Within r2SCAN+U, inverse spinel nickel manganite in No. 74 is found to have a unit cell volume of 296.8 Å³ and a number of atoms in the cell of 28.
Within N12, Co2NiCu3Sn6 in R-3 is found to have a volume of the conventional unit cell (hexagonal axes, Z = 3) of 620.5 Å³.
Pd3Pb2S2 in C2/m was studied in r2SCAN meta-GGA, where its volume of the unit cell (Z = 4) equals 593.0 Å³.
monoclinic Ir$_2$CoV$_3$ in No. 12 was studied in HSE12s, where its unit cell volume (12 atoms) equals 153.3 Å³.
hexagonal Ga$_4$Nb$_5$ in No. 193 was studied in DFT-LDA, where its unit cell volume (18 atoms) equals 285.3 Å³ and its volume per atom equals 15.85 Å³.
SiGe in R-3m was studied in DFT-LDA, where its unit cell volume (hexagonal axes) equals 250.6 Å³, its number of formula units Z equals 6 and its volume per atom equals 20.89 Å³.
Ti2Mn2BeSi in C2/m was studied in r2SCAN meta-GGA, where its cell volume V equals 156.7 Å³, its number of atoms in the cell equals 12 and its volume per atom equals 13.06 Å³.
Within GGA-PBEsol, orthorhombic NiPdCoFe in No. 47 is found to have a cell volume V of 47.11 Å³, a number of formula units Z of 1 and a volume per atom of 11.78 Å³.
Within r2SCAN meta-GGA, cubic Al$_8$SbP$_7$ in No. 216 is found to have a volume of the unit cell of 1375 Å³, a number of formula units Z of 4 and a volume per atom of 21.49 Å³.
L12 Ir$_3$Zr was studied in PET-OMAD-S (machine-learned potential), where its unit cell volume (Z = 1) equals 60.78 Å³.
Within optB86b-vdW, triclinic Al$_5$Ag in No. 2 is found to have a unit cell volume of 99.23 Å³, a number of formula units Z of 1 and a volume per atom of 16.54 Å³.
Within r2SCAN meta-GGA, triclinic HgAs$_2$S$_4$ in No. 1 is found to have a volume of the conventional unit cell (7 atoms) of 181.2 Å³ and a volume per atom of 25.89 Å³.
Within r2SCAN+SOC, trigonal LaLi$_2$S$_3$ in No. 164 is found to have a unit cell volume of 126.0 Å³ and a number of atoms in the cell of 6.
Within r2SCAN meta-GGA, orthorhombic NbRhO$_4$ in No. 74 is found to have a cell volume (Z = 4) of 262.3 Å³.
Within optB88-vdW, orthorhombic ZnHgS$_2$ in No. 33 is found to have a unit cell volume of 375.6 Å³ and a number of formula units Z of 4.
Within mBEEF, YPd in Cmcm is found to have a unit cell volume of 180.1 Å³ and a number of formula units Z of 4.
Within OFR2, orthorhombic Al$_3$NiRu$_2$ in No. 65 is found to have a unit cell volume (12 atoms) of 152.6 Å³.
YAl2Ga6 in P6/mmm was studied in r2SCAN meta-GGA, where its volume of the unit cell equals 163.9 Å³ and its number of formula units Z equals 1.
Within GGA-PBEsol, trigonal Al$_2$YbLaO$_6$ in No. 164 is found to have a cell volume (10 atoms) of 122.4 Å³ and a volume per atom of 12.24 Å³.
cubic SrF2 in Fm-3m was studied in PET-OMat (a learned potential that was trained on PBE), at its own relaxed structure and not DFT's, where its conventional cell volume equals 201.8 Å³ and its number of atoms in the cell equals 12.
monoclinic FeLi$_2$O$_3$ in No. 12 was studied in r2SCAN+U, where its conventional cell volume equals 99.96 Å³ and its number of atoms in the cell equals 12.
Within r2SCAN+rVV10, orthorhombic AlNiNb in No. 63 is found to have a unit cell volume (24 atoms) of 334.6 Å³.
Within r2SCAN meta-GGA, monoclinic Pd$_3$NiZr$_3$As$_4$ in No. 6 is found to have a volume of the conventional unit cell of 195.6 Å³ and a number of formula units Z of 1.
Within GGA-PBEsol, orthorhombic Al$_8$NbTa$_2$Ti in No. 44 is found to have a unit cell volume (Z = 2) of 378.5 Å³.
Within GGA-PBE, cubic tantalum(IV) carbide is found to have a cell volume of 89.84 Å³ and a number of atoms in the cell of 8.
tetragonal TbLa$_3$ in No. 139 was studied in r2SCAN meta-GGA, where its cell volume (8 atoms) equals 287.4 Å³.
Within r2SCAN meta-GGA, CdHg5Se3Te3 in P3m1 is found to have a unit cell volume (12 atoms) of 389.9 Å³.
orthorhombic Ti$_2$CaO$_4$ in No. 63 was studied in r2SCAN meta-GGA, where its unit cell volume (28 atoms) equals 299.0 Å³ and its volume per atom equals 10.68 Å³.
Within r2SCAN+rVV10, rhombohedral Os$_3$RuLa$_2$ in No. 166 is found to have a cell volume V (hexagonal axes) of 342.0 Å³, a number of formula units Z of 3 and a volume per atom of 19.00 Å³.
cubic GaNiMnNb in No. 216 was studied in PET-OMat-S (machine-learned potential), where its unit cell volume equals 216.3 Å³, its number of formula units Z equals 4 and its volume per atom equals 13.52 Å³.
hexagonal Mo$_2$InN$_3$ in No. 187 was studied in r2SCAN+rVV10, where its cell volume (6 atoms) equals 70.38 Å³.
Ba3SrSn8 in Pmn21 was studied in r2SCAN meta-GGA, where its unit cell volume (24 atoms) equals 869.3 Å³.